When rock-salt AgCl is calculated with DFT-r2SCAN, the vibrational free energy (50 K) is 16 meV/atom, the vibrational free energy (100 K) is 7 meV/atom, the vibrational free energy (200 K) is -25 meV/atom, the vibrational free energy (298 K) is -69 meV/atom, the vibrational free energy (600 K) is -249 meV/atom and the vibrational free energy (1000 K) is -547 meV/atom.
We ran DFT-PBEsol on MgHg₄Zn₃Se₈ [P3m1] (on the lattice of MgHg4Zn3S8) and found that its computed smallest direct gap is 0.162 eV.
When Al₂O₃ [C2/m] is calculated with DFT-r2SCAN, the shear modulus is 120 GPa, the Young's modulus is 304 GPa, the Poisson ratio is 0.26, the density is 3.68 g/cm³, the hydrostatic bulk modulus is 215 GPa and the universal anisotropy index is 0.87. Experimentally, Al2O3 (R-3c) has a density of 3.98 g/cm³ (ceramic, sintered) and a bulk modulus of 252 GPa (300 K, isothermal, isotropic average from single-crystal moduli). Experimentally, Al2O3 (corundum, R-3c) has a Young's modulus of 400 GPa (ceramic, sintered). Experimentally, Al2O3 (phase not stated) has a shear modulus of 163 GPa (polycrystal, 298 K). Experimentally, Al2O3 (α, R-3c) has a Poisson's ratio of 0.22.
We ran HSEsol on AgGeSbSe3 [Cc] and found that its formation energy is -0.23 eV/atom.
We ran PET-OMat-S (machine-learned potential) on Ti₂NbZn [Fm3̄m] and found that its bulk modulus is 121 GPa.
When Sr₂YAg₅Se₆ [C2/m] is calculated with DFT-r2SCAN, the shear modulus is 17 GPa and the Young's modulus is 47 GPa.
We ran DFT-HSE06 on BiCrHfO₆ [P4₂nm] and found that its sizes of the largest moments within atomic spheres (Cr) is 2.45 μB.
We ran DFT-HSE06 on Sc₂Rh₄ZnIn [R3̄m] and found that its formation energy is -1.05 eV/atom.